Calculated properties

PBEsol predicts that KNaTeBr2Cl4 (#5) has a compression modulus of 11 GPa.

r2SCAN gives Sc2Re2B2C (#12) a compression modulus of 220 GPa.

r2SCAN gives V5Cr (#164) a compression modulus of 116 GPa.

r2SCAN gives RbMoO3(IO3) (Pna21) a compression modulus of 35 GPa.

PET-MAD-S 1.6+D3(BJ) (machine-learned potential) predicts that ZrPt2S2Se4 (Cm) has a compression modulus of 36 GPa.

r2SCAN gives LaY4Al2 (R-3m) a compression modulus of 49 GPa.

r²SCAN+rVV10 gives C24H20N4O4 (#2) a compression modulus of 17 GPa.

r2SCAN predicts that Sc3Pt4 (#148) has a compression modulus of 146 GPa.